Computed values

ordered Al0.5In1.5NAs (space group Pm, #6) by PET-OMat-S (machine-learned potential) => unit cell volume 157.2 Å³, number of atoms in the cell 8, volume per atom 19.65 Å³
Co4PtGa5 (space group P4/mmm, #123) by r2SCAN => unit cell volume (10 atoms) 123.0 Å³